Calculated properties

[LDA] cubic HfNbF6 [Fm-3m], -0.5% biaxial strain in the (111) plane: density of states within about 0.2 eV of the Fermi level = 1.262 states/eV per atom
[r²SCAN+rVV10 with HSE06 band edges] hexagonal BaTe [P63/mmc], oxygen replacing tellurium, in the growth that favours it most: formation energy with Fermi level in mid gap = 1.81 eV